Computed values

With r2SCAN meta-GGA, we obtain for LiLaC₂N₄ (P2₁/m) a vibrational entropy (50 K) of 8.8 J/(mol K), a vibrational entropy (100 K) of 34.4 J/(mol K), a vibrational entropy (200 K) of 92.0 J/(mol K), a vibrational entropy (298 K) of 140.0 J/(mol K), a vibrational entropy (600 K) of 244.8 J/(mol K) and a vibrational entropy (1000 K) of 334.4 J/(mol K).
Calculations on ordered AlSb₀.₅As₀.₅ (I4̄2d) with r2SCAN+rVV10 yield a vibrational entropy (50 K) of 6.6 J/(mol K), a vibrational entropy (100 K) of 19.4 J/(mol K), a vibrational entropy (200 K) of 42.0 J/(mol K), a vibrational entropy (298 K) of 59.0 J/(mol K), a vibrational entropy (600 K) of 91.8 J/(mol K) and a vibrational entropy (1000 K) of 116.8 J/(mol K).
With r2SCAN meta-GGA, we obtain for stannite-type CoCu₂SiS₄ a vibrational entropy (50 K) of 20.8 J/(mol K), a vibrational entropy (100 K) of 66.4 J/(mol K), a vibrational entropy (200 K) of 152.0 J/(mol K), a vibrational entropy (298 K) of 217.6 J/(mol K), a vibrational entropy (600 K) of 346.4 J/(mol K) and a vibrational entropy (1000 K) of 446.4 J/(mol K).
With r2SCAN meta-GGA, we obtain for HfNi₂Si₂ (hafnium nickel silicide) (I4/mmm) a vibrational entropy (50 K) of 10.0 J/(mol K), a vibrational entropy (100 K) of 37.5 J/(mol K), a vibrational entropy (200 K) of 90.0 J/(mol K), a vibrational entropy (298 K) of 130.5 J/(mol K), a vibrational entropy (600 K) of 211.0 J/(mol K) and a vibrational entropy (1000 K) of 273.5 J/(mol K).
With r2SCAN meta-GGA, we obtain for YCoGe₂ (yttrium cobalt germanide) (Cmcm) a vibrational entropy (50 K) of 12.4 J/(mol K), a vibrational entropy (100 K) of 44.0 J/(mol K), a vibrational entropy (200 K) of 97.2 J/(mol K), a vibrational entropy (298 K) of 133.2 J/(mol K), a vibrational entropy (600 K) of 200.4 J/(mol K) and a vibrational entropy (1000 K) of 251.2 J/(mol K).
With r2SCAN meta-GGA, we obtain for pyrochlore calcium pyroantimonate (Ca2Sb2O7) a vibrational entropy (50 K) of 7 J/(mol K), a vibrational entropy (100 K) of 38 J/(mol K), a vibrational entropy (200 K) of 121 J/(mol K), a vibrational entropy (298 K) of 195 J/(mol K), a vibrational entropy (600 K) of 358 J/(mol K) and a vibrational entropy (1000 K) of 491 J/(mol K).
With r2SCAN meta-GGA, we obtain for Mg₄P₆ON₁₂ (I4̄3m) a vibrational entropy (50 K) of 5 J/(mol K), a vibrational entropy (100 K) of 37 J/(mol K), a vibrational entropy (200 K) of 140 J/(mol K), a vibrational entropy (298 K) of 251 J/(mol K), a vibrational entropy (600 K) of 536 J/(mol K) and a vibrational entropy (1000 K) of 796 J/(mol K).
With r2SCAN meta-GGA, we obtain for Bi₃InO₆ (bismuth indium oxide) (R3̄) a vibrational entropy (50 K) of 40 J/(mol K), a vibrational entropy (100 K) of 102 J/(mol K), a vibrational entropy (200 K) of 208 J/(mol K), a vibrational entropy (298 K) of 288 J/(mol K), a vibrational entropy (600 K) of 448 J/(mol K) and a vibrational entropy (1000 K) of 572 J/(mol K).
Calculations on hexagonal antiperovskite BiBa₃N with r2SCAN+rVV10 yield a vibrational entropy (50 K) of 52.5 J/(mol K), a vibrational entropy (100 K) of 111.0 J/(mol K), a vibrational entropy (200 K) of 184.5 J/(mol K), a vibrational entropy (298 K) of 231.0 J/(mol K), a vibrational entropy (600 K) of 316.5 J/(mol K) and a vibrational entropy (1000 K) of 379.5 J/(mol K).
With r2SCAN meta-GGA, we obtain for RbZn₄P₃ (rubidium zinc phosphide) (P4/mmm) a vibrational entropy (50 K) of 41.6 J/(mol K), a vibrational entropy (100 K) of 111.2 J/(mol K), a vibrational entropy (200 K) of 217.6 J/(mol K), a vibrational entropy (298 K) of 289.6 J/(mol K), a vibrational entropy (600 K) of 424.0 J/(mol K) and a vibrational entropy (1000 K) of 524.8 J/(mol K).
Calculations on brannerite-type zinc metavanadate (ZnV2O6) with r2SCAN meta-GGA yield a vibrational entropy (50 K) of 11.7 J/(mol K), a vibrational entropy (100 K) of 43.2 J/(mol K), a vibrational entropy (200 K) of 112.5 J/(mol K), a vibrational entropy (298 K) of 171.0 J/(mol K), a vibrational entropy (600 K) of 301.5 J/(mol K) and a vibrational entropy (1000 K) of 408.6 J/(mol K).
With r2SCAN meta-GGA, we obtain for La₂GaN₃ (lanthanum gallium nitride) (C2/c) a vibrational entropy (50 K) of 12.6 J/(mol K), a vibrational entropy (100 K) of 43.8 J/(mol K), a vibrational entropy (200 K) of 103.2 J/(mol K), a vibrational entropy (298 K) of 149.4 J/(mol K), a vibrational entropy (600 K) of 243.6 J/(mol K) and a vibrational entropy (1000 K) of 318.0 J/(mol K).